Computed values

Within r2SCAN, SrCa3U2N6 in C2/m is found to have a m_h* along b of 28 m_0. Sr4Te2BrCl3 in Cm was studied in GLLB-SC, where its calculated minimum direct band gap equals 5.447 eV. Within r2SCAN+rVV10, FrLiS in P4/nmm, #129 is found to have an energy offset between the first and second valence bands of 0.00 eV. Within PBEsol, BaLaIn4 in P6/mmm is found to have a compression modulus of 38 GPa. Ca₂CuO₂Br₂ in P4/mnc, #128 was studied in r2SCAN+U+rVV10, where its calculated E_gap equals 1.5 eV. Within r2SCAN, Cu₄ScSe₄ in I-42m, #121 is found to have an optical dielectric constant (real part, 633 nm) of 7.1 and a dielectric loss factor ε″ at 633 nm wavelength of 0.55. Within r2SCAN, LaCo₄Ga₆ in P-6m2, #187 is found to have a smallest cobalt–cobalt separation d_min of 2.37 Å, a Co–Ga nearest-neighbor distance of 2.37 Å and a La–Ga nearest-neighbor distance of 3.15 Å. Within r2SCAN+rVV10, monolayer HfSeS stacked on monolayer HfS₂ is found to have a binding energy per unit area of 13.7 meV Å⁻², a vertical distance between the layers of 3.32 Å and an interfacial dipole step ΔV of -0.00635 eV. Within r2SCAN+rVV10 with HSE06 band edges, Ag_Mg in AgMg₂InSe₄ in I-42m, #121 is found to have an E(0/-) - E_VBM of 0.94 eV and an E_CBM - E(0/-) of 1.28 eV. Within r2SCAN+rVV10 shifted to the HSE06 gap, C₁₇H₁₇ClN₂O₃ in P-1, #2 is found to have a photon energy at which the direct absorption coefficient reaches 1 μm⁻¹ of 3.53 eV, a calculated E_onset − E_g of 0.05 eV, a photon energy at which the direct absorption coefficient reaches 10 μm⁻¹ of 4.13 eV, a coefficient of direct absorption for 589 nm light of 0.00 per μm and a maximum theoretical PV efficiency for a 0.5-micrometer-thick absorber (direct absorption only) of 1.1 %. Lu₂Pt₂Al in Immm, #71 was studied in SevenNet-l3i5 (machine-learned potential), where its lowest zone-center optical phonon frequency (negative if imaginary) equals 52.20 cm-1. La5FePb3 in P63/mcm was studied in r2SCAN, where its La 5d electron count per atom (filled states) equals 2.1, its occupied La 5d band centre relative to E_F equals -1.42 eV, its La 4f electron count per atom (filled states) equals 0.1, its occupied La 4f band centre relative to E_F equals -1.01 eV, its Fe 3d electron count per atom (filled states) equals 6.8 and its occupied Fe 3d band centre relative to E_F equals -1.85 eV. L12 MgPt₃ was studied in PBEsol, where its calculated E_gap equals 0.0 eV. Within r2SCAN, Ni₂GaAl in Fm-3m, #225 is found to have a bare plasma frequency ω_pl of 7.32 eV, a square root of the mean-square Fermi velocity of 7.77 ×10⁵ m/s and an electrical resistivity times electron MFP of 7.25 ×10⁻¹⁶ Ω m². Ta₂MoCo in P4/mmm, #123 was studied in r2SCAN, where its net spin moment equals 0.3 μB per atom. MgGa₇ in Fm-3m, #225 was studied in r2SCAN, where its interband part of Im ε(ω) at a photon energy of 0.5 eV equals 242, its interband part of Im ε(ω) at a photon energy of 0.75 eV equals 149, its interband part of Im ε(ω) at a photon energy of 1 eV equals 130, its interband part of Im ε(ω) at a photon energy of 1.25 eV equals 65, its interband part of Im ε(ω) at a photon energy of 1.5 eV equals 34 and its interband part of Im ε(ω) at a photon energy of 2 eV equals 15.